Computed values

tetragonal lead zirconate titanate 50/50 (Pb₂ZrTiO₆) [P4mm] was studied in hybrid DFT (HSE06), where its volume of the unit cell (10 atoms) equals 138.0 Å³ and its volume per atom equals 13.80 Å³.
Within SOGGA, tetragonal RhCo₃Al₄ [P4/mmm] is found to have a unit cell volume (8 atoms) of 93.50 Å³ and a volume per atom of 11.69 Å³.
Within r2SCAN+U, triclinic Ni₃VO₅ [P1̄] is found to have a cell volume (72 atoms) of 717.1 Å³ and a volume per atom of 9.960 Å³.
cubic Ca₃ZnO₄ [Pm3̄m] was studied in rigid-ion Morse (force field), where its cell volume V equals 102.5 Å³ and its number of atoms in the cell equals 8.
Within DFT (LDA), hexagonal Ge₃Sb₄ [P6₃/m] is found to have a volume of the unit cell (Z = 2) of 450.0 Å³.
monoclinic SrMnGe₂ [P2₁/m] was studied in DFT (r2SCAN), where its unit cell volume equals 178.6 Å³, its number of atoms in the cell equals 8 and its volume per atom equals 22.32 Å³.
tetragonal Mo₆AlSi [P4/mmm] was studied in MS0, where its unit-cell volume equals 120.6 Å³, its number of atoms in the cell equals 8 and its volume per atom equals 15.08 Å³.
Within DFT-PBEsol, GaPO4 [I-4] is found to have a cell volume V of 180.5 Å³ and a number of formula units Z of 2.
Within DFT-PBEsol, tetragonal SmSbTe [P4/nmm] is found to have a conventional cell volume (6 atoms) of 168.1 Å³.
Within DFT (r2SCAN), trigonal B₂NSb [P3m1] is found to have a unit-cell volume (Z = 1) of 48.30 Å³.
Within DFT (r2SCAN), CsTaMoO6 [Imma] is found to have a unit cell volume of 559.8 Å³ and a number of formula units Z of 4.
tetragonal SrAgIn₂Sn [I4mm] was studied in SevenNet-0 (machine-learned potential), where its unit cell volume (Z = 2) equals 281.5 Å³.